Computed values

| formula | space group | case | theory | result |
|---|---|---|---|---|
| 1T-SnSe2 | P-3m1 | sheet, 5 layers | PBE+D3(BJ) | cleaving energy 0.37 J/m^2 |
| Au2RbBr7 | C2 | - | r2SCAN+rVV10 | volume per atom 35.5 Å³/atom |